Within r2SCAN meta-GGA, IrRu [I41/amd] is found to have an atomic volume of 13.8 Å³/atom.